Calculated properties

With PBEsol, we obtain for CrOCl (Pmmn) a unit-cell volume of 98.46 Å³ and a number of formula units Z of 2.
With PBEsol, we obtain for LiNbO3-type ZnGeO3 (R3c) a unit-cell volume (hexagonal axes) of 286.7 Å³ and a number of formula units Z of 6.
With PBEsol, we obtain for Be4TeSe3 (P-43m) a unit-cell volume (8 atoms) of 145.4 Å³ and a volume per atom of 18.18 Å³.
Calculations on Ta2SnTe6 (C2/m) with rVV10 yield a unit-cell volume (Z = 2) of 542.7 Å³.
Calculations on YPO4 (Cmcm) with r2SCAN yield a unit-cell volume (Z = 4) of 320.6 Å³ and a volume per atom of 13.36 Å³.
Calculations on BaCaAu2Zn2 (C2/m) with PBEsol yield a unit-cell volume of 283.9 Å³ and a number of formula units Z of 2.
Calculations on Cs4Sn7Sb12 (P-43n) with r2SCAN+rVV10 yield a unit-cell volume of 1576 Å³, a number of atoms in the cell of 46 and a volume per atom of 34.27 Å³.
Calculations on NaLi2Co3O6 (C2/m) with PBE yield a unit-cell volume of 211.9 Å³, a number of formula units Z of 2 and a volume per atom of 8.831 Å³.
With PET-OMat-S (machine-learned potential), we obtain for MnTiSb2 (P-3m1) a unit-cell volume (Z = 1) of 83.90 Å³.
Calculations on KV2Br3Cl3 (Cm) with SevenNet-0 (machine-learned potential) yield a unit-cell volume of 540.2 Å³, a number of atoms in the cell of 18 and a volume per atom of 30.01 Å³.
Calculations on InGaTlSb3 (Cc) with HISS (remark: doubtful: the result may have an error that comes from the set-up or the analysis) yield a unit-cell volume (Z = 4) of 777.0 Å³.
Calculations on Cu2Cr3TaS8 (R-3m) with r2SCAN (remark: not the ground state) yield a unit-cell volume (hexagonal axes, 42 atoms) of 738.2 Å³.